hexagonal Ti3C2S (P63/mmc)
functional: r²SCAN
E above hull: 0.0 meV/atom
cohesion energy: 6.65 eV atom⁻¹
DOS at the Fermi level: 0.22 per eV per atom
unenhanced Sommerfeld coefficient γ: 3.06 mJ/(mol K²)
theoretical density: 4.73 g/cm^3

tetragonal V4MoRh5 (P4/mmm)
functional: r²SCAN
E above hull: 30 meV/atom
cohesion energy: 5.52 eV atom⁻¹
DOS at the Fermi level: 0.82 per eV per atom
unenhanced Sommerfeld coefficient γ: 19.4 mJ/(mol K²)
theoretical density: 9.85 g/cm^3

orthorhombic ScTi (Pmma)
functional: GGA-PBEsol
isotropically averaged linear thermal expansion coefficient (TEC) at room temperature: 7.846 ×10⁻⁶ K⁻¹
macroscopic Grüneisen parameter at room temperature: 0.897
Cp (300 K): 49.08 J/(mol K)
entropy at 298.15 K: 64.18 J/(mol K)

rhombohedral Zn3Al2S6 (R3)
functional: r²SCAN
50 K vibrational entropy: 26 J/(mol K)
100 K vibrational entropy: 88 J/(mol K)
200 K vibrational entropy: 205 J/(mol K)
298 K vibrational entropy: 294 J/(mol K)
600 K vibrational entropy: 472 J/(mol K)
1000 K vibrational entropy: 609 J/(mol K)

hexagonal SrMgAu (P-62m)
functional: r²SCAN
E above hull: 17 meV/atom
cohesion energy: 2.92 eV atom⁻¹
DOS at the Fermi level: 0.62 per eV per atom
unenhanced Sommerfeld coefficient γ: 4.38 mJ/(mol K²)
theoretical density: 6.46 g/cm^3
formation energy with SOC: -0.625 eV atom⁻¹

wolframite-type ScNbO4 (P2/c)
functional: PET-OMAD-S (machine-learned potential)
isotropically averaged linear thermal expansion coefficient (TEC) at room temperature: 4.161 ×10⁻⁶ K⁻¹
macroscopic Grüneisen parameter at room temperature: 0.744
Cp (300 K): 114.12 J/(mol K)
entropy at 298.15 K: 105.96 J/(mol K)

tetragonal W2IrPt (P4/mmm)
functional: GGA-PBEsol
entropy at 298.15 K: 143.00 J/(mol K)

BiSF (Pnma)
functional: r2SCAN+rVV10
50 K vibrational entropy: 15.6 J/(mol K)
100 K vibrational entropy: 38.4 J/(mol K)
200 K vibrational entropy: 77.1 J/(mol K)
298 K vibrational entropy: 103.8 J/(mol K)
600 K vibrational entropy: 154.2 J/(mol K)
1000 K vibrational entropy: 192.0 J/(mol K)